First-principles data

Calculations on rhombohedral GdNaPo₂ (R3̄m, no. 166) with r2SCAN+rVV10 yield a m*_DOS (electrons) of 1.0 m_e, a N_c at 300 K of 2.5e+19 cm⁻³, a separation between the lowest conduction band and the next one of the same spin of 0.20 eV, a hole effective mass of 0.54 m_e, a hole DOS mass m_dh of 0.99 m_e and an effective density of states at the valence band edge at 300 K of 2.5e+19 cm⁻³.
Calculations on Fe2CoNiB4 (Cm) with r2SCAN (remark: doubtful) yield a D(E) averaged from about 0.4 eV below to about 0.4 eV above E_F of 0.385 states/eV per atom, a spin polarisation in the vicinity of the Fermi level of -9.40 %, a largest local spin magnetic moment μ_spin of 1.446 μ_B and an energy difference ΔE with respect to the Amm2 ordered configuration of -7.644 meV/atom.
Calculations on tetragonal Hg₄SSe₂Te (I4̄2m, no. 121) with WC yield a volume of 30.1 Å^3/atom.
With GFN1-xTB (tight binding), we obtain for tetragonal Al₄As₄InSb (I4̄m2, no. 119) ((001) plane strained biaxially by +2.4%) an elastic strain energy of 2.886 meV/atom and a direction-averaged in-plane stress σ_ip (positive for tension) of 0.728 GPa.
With r2SCAN, we obtain for monoclinic Co₄NiPt₂Rh₂ (C2/m, no. 12) a mean Co Bader volume of 10.4 Å³, a mean Ni Bader volume of 10.6 Å³, a mean Rh Bader volume of 14.5 Å³ and a mean Pt Bader volume of 16.7 Å³.
Calculations on the (010) surface plane of orthorhombic K₅O₂Sr₂ (Cmcm, no. 63) (different surface termination) with r2SCAN yield a surface energy of 0.13 J m-2.
Calculations on orthorhombic BaCuSi₃Sr (Fmmm, no. 69) with r2SCAN yield a real part of the dielectric constant at a wavelength of 633 nm of 8.5 and an ε_2 at 633 nm of 9.9.
With r2SCAN, we obtain for MnNi4Cu (P21/m) a magnitude of the Cu quadrupole coupling constant of 5.95 MHz and a highest Cu NQR frequency of 3.42 MHz.
Calculations on monoclinic C₈H₁₀Cu₂F₄N₄O₂ (P2₁/c, no. 14) with r2SCAN+rVV10 yield an electron effective mass of 13.00 m_e.
Calculations on tetragonal BiCd₂I (I4̄2d, no. 122) with r2SCAN+rVV10 yield a hole effective mass m_h* in the (001) plane of 1.3 m_e and a hole effective mass along the c axis of 1.2 m_e.
With r2SCAN, we obtain for orthorhombic F₄MgNa₂ (Pbam, no. 55) a volume of 11.7 Å^3/atom.
Calculations on monoclinic BiLa₃NSe (P2₁/m, no. 11) with r2SCAN+rVV10 yield an Im ε_inter at ħω = 0.5 eV of 14, an Im ε_inter at ħω = 0.75 eV of 8.0, an Im ε_inter at ħω = 1 eV of 5.7, an Im ε_inter at ħω = 1.25 eV of 4.0, an Im ε_inter at ħω = 1.5 eV of 4.5 and an Im ε_inter at ħω = 2 eV of 6.4.